DFT results

We ran r²SCAN on the (100) surface of Sr3Hf2O7 (space group Cmc21) and found that its surface ionization potential (IP) is 4.3 eV.
We ran r²SCAN with HSE06 band edges on the Va(O) defect in inverse spinel dizinc stannate (space group Imma) (8h position, fractional coordinates 0, 0.02, 0.23) (remark: further charges may be stable) and found that its FWHM at 300 K of the luminescence from hole capture by a centre of charge +1 is 0.58 eV.